DFT results

Crystal & Space group & Functional & Energy above the convex hull [meV atom⁻¹] & E$_{coh}$ [eV atom⁻¹] & Theoretical density [g/cc] \\
\hline
C17H12N6O3S2 & C2/c & r2SCAN+rVV10 & 317 & 5.09 & 1.60 \\